DFT results

| compound | symmetry | system | theory | vacuum work function [eV] |
|---|---|---|---|---|
| Cu4Al3 | R-3 | (3-2-12) surface | r²SCAN | 4.69 |
| Hf5Ge3 | P63/mcm | (11-22) surface | r²SCAN | 3.84 |
| Sc3RuC4 | C2/m | (20-1) surface, top layer half a plane of Sc, then 2 C, Sc and Ru | r²SCAN | 3.70 |
| Co2RuGa | Fm-3m | (331) surface | r²SCAN | 4.58 |